Formula & Space group & Method & Energy at which direct absorption first reaches 1 per micrometre [eV] & Calculated absorption onset energy minus bandgap [eV] & Energy at which direct absorption first reaches 10 per micrometre [eV] & Direct absorption coefficient at 589 nm [per μm] & η$_{max}$ of an ideal 0.5 μm thick solar cell (direct transitions only) [%] \\
\hline
KLuGe2O6 & C2/c & r2SCAN shifted to the HSE06 gap & 5.64 & 0.27 & 6.55 & 0.00 & 0.0 \\
orthorhombic Zn$_{2}$Ti$_{2}$SnO$_{7}$ & Cmcm & r2SCAN shifted to the HSE06 gap & 3.69 & 0.17 & 4.16 & 0.00 & 0.5 \\